Calculations on Nb12VTaZr2 (Imm2, orthorhombic) with DFT-PBEsol yield a unit cell volume of 566.8 Å³, a number of formula units Z of 2 and a volume per atom of 17.71 Å³.

With DFT-r2SCAN, we obtain for sodium tetrachloroiodate (I4/mcm, tetragonal) a unit cell volume of 671.3 Å³, a number of atoms in the cell of 24 and a volume per atom of 27.97 Å³.

With DFT-r2SCAN, we obtain for MnLuGe2 (Pbam, orthorhombic) a unit cell volume of 864.5 Å³ and a number of atoms in the cell of 48.

Calculations on Zn3STe2 (Imm2, orthorhombic) with DFT (LDA) yield a unit cell volume (Z = 2) of 290.0 Å³ and a volume per atom of 24.17 Å³.

Calculations on TiTaAlC (P-6m2) with DFT-r2SCAN yield a unit cell volume of 112.0 Å³, a number of atoms in the cell of 8 and a volume per atom of 14.00 Å³.

Calculations on GaLa3C (C2/m, monoclinic) with DFT-PBEsol yield a unit cell volume of 500.9 Å³ and a number of atoms in the cell of 20.

Calculations on CoPtSe4 (P2/c) with r2SCAN+rVV10 yield a unit cell volume of 228.7 Å³ and a number of formula units Z of 2.

Calculations on NiAsP (Pca21, orthorhombic) with DFT-r2SCAN yield a unit cell volume (Z = 4) of 175.3 Å³.

Calculations on Ag3AlCo8Ta4 (I4/mmm, tetragonal) with PET-OMat-S (machine-learned potential) yield a unit cell volume (32 atoms) of 433.6 Å³.

With PET-OMat-S (machine-learned potential), we obtain for Fe2Mn2NbTi (Cmc21, orthorhombic) a unit cell volume (Z = 4) of 305.8 Å³.

Calculations on Al6Au3Co (P3m1, trigonal) with MACE-MPA-0 (machine-learned potential) yield a unit cell volume (10 atoms) of 165.0 Å³.

Calculations on K2SCl4Br2 (I4/m, tetragonal) with DFT-PBEsol yield a unit cell volume (Z = 2) of 476.2 Å³.

Calculations on silicon(IV) oxide (P1, triclinic) with SevenNet-0 (machine-learned potential) yield a unit cell volume (12 atoms) of 210.0 Å³.

Calculations on AgNb (Pm-3m, cubic) with DFT-r2SCAN yield a unit cell volume of 35.66 Å³, a number of atoms in the cell of 2 and a volume per atom of 17.83 Å³.

Calculations on KNCO (R3m) with PET-MAD-S 1.6 (machine-learned potential) yield a unit cell volume (hexagonal axes) of 238.3 Å³ and a number of formula units Z of 3.

Calculations on Ga4CdSb4Se (R3m, rhombohedral) with HSE06+D3 yield a unit cell volume (hexagonal axes) of 830.7 Å³ and a number of formula units Z of 3.